Computed values

1. Sc4ZrCd5 (P4/mmm): HSE12s cell volume 221.0 Å³, number of formula units Z 1
2. LuAgCuAl (F-43m): MS1 cell volume (Z = 4) 275.4 Å³, volume per atom 17.21 Å³
3. HfTeS (Pnma): r2SCAN cell volume (Z = 4) 255.5 Å³
4. KTaO3 (Cmmm): r2SCAN cell volume 268.4 Å³, number of atoms in the cell 20
5. Ti2RhIr (I4/mmm): PBE cell volume (Z = 2) 120.3 Å³
6. Cr4Sb2P3 (Pmn2_1): r²SCAN+rVV10 cell volume (Z = 8) 1225 Å³
7. La3Ni2B2N3 (I4/mmm): r2SCAN cell volume 281.2 Å³, number of formula units Z 2
8. Ba2SrWO6 (R3): r2SCAN cell volume (hexagonal axes, 30 atoms) 504.3 Å³
9. Pb2FeTaO6 (Pmm2): rVV10 (remark: not the ground state) cell volume (10 atoms) 132.9 Å³
10. ThSiO4 (I4_1/amd): LAK cell volume (Z = 4) 328.6 Å³
11. In2Ga7BN10 (P1): PET-OMat-S (machine-learned potential) cell volume 235.9 Å³, number of atoms in the cell 20, volume per atom 11.79 Å³
12. InTe (P6_3/mmc): PET-OMat-S (machine-learned potential) cell volume 126.1 Å³, number of atoms in the cell 4, volume per atom 31.53 Å³